Calculated properties

| compound | symmetry | expt. | functional | result |
|---|---|---|---|---|
| inverse spinel NiFe2O4 | Imma, orthorhombic | NiFe2O4 (Fd-3m): bulk modulus = 198.2 GPa | r2SCAN meta-GGA | incompressibility 199 GPa |
| Sc2ZnIn | P4/mmm, tetragonal | - | r2SCAN meta-GGA | width of the hyperbolic region 0.06 eV; average interband contribution to Im(ε) in the 800–2500 nm range 19 |